{"compound": "CeEuB8", "space_group": "Cmmm", "method": "r2SCAN meta-GGA", "electron occupation of the 5d subshell per cerium atom": 2.1, "DOS-weighted average of E − EF over occupied Ce 5d states [eV]": -3.87, "electron occupation of the 4f subshell per cerium atom": 1.0, "DOS-weighted average of E − EF over occupied Ce 4f states [eV]": -0.97, "electron occupation of the 5d subshell per europium atom": 1.7, "DOS-weighted average of E − EF over occupied Eu 5d states [eV]": -4.21}
{"compound": "Sc4TiPt5", "space_group": "P4/mmm", "method": "r2SCAN meta-GGA", "electron occupation of the 3d subshell per scandium atom": 1.8, "DOS-weighted average of E − EF over occupied Sc 3d states [eV]": -3.08, "electron occupation of the 3d subshell per titanium atom": 2.8, "DOS-weighted average of E − EF over occupied Ti 3d states [eV]": -2.83, "electron occupation of the 5d subshell per platinum atom": 9.0, "DOS-weighted average of E − EF over occupied Pt 5d states [eV]": -3.94}